Computed values

## C2H6Zn (space group P21/c), at 3 GPa
HSE06+D3 results
largest C–ligand distance in the first coordination shell: 1.092 angstrom
ΔV/V: -19.16 %

## C16H6F4N2O2 (space group P21/c), at 4 GPa
r2SCAN+D3(BJ) results
largest C–ligand distance in the first coordination shell: 1.477 angstrom
ΔV/V: -13.49 %